First-principles data

CuCd2AlTe4 (I-42m) | PBEsol | elastic modulus C13 41.45 GPa | elastic modulus C33 65.73 GPa | elastic modulus C44 25.24 GPa | ν_VRH 0.331 | longitudinal wave velocity of the polycrystalline aggregate 3.608 km s⁻¹ | speed of sound (shear waves, polycrystal) 1.815 km s⁻¹
AlInSi2S6 (P312) | r²SCAN+D3(BJ) | elastic modulus C13 6.93 GPa | elastic modulus C33 34.62 GPa | elastic modulus C44 5.76 GPa | ν_VRH 0.266
Sc2Co3In (P63/mmc) | r²SCAN | elastic modulus C13 77.67 GPa | elastic modulus C33 153.8 GPa | elastic modulus C44 12.62 GPa | largest local magnetic moment (spin contribution) 1.776 Bohr magnetons | ν_VRH 0.368 | longitudinal wave velocity of the polycrystalline aggregate 4.851 km s⁻¹
VS2H (R3m) | rVV10 | elastic modulus C13 14.88 GPa | elastic modulus C33 49.64 GPa | elastic modulus C44 11.68 GPa | ν_VRH 0.265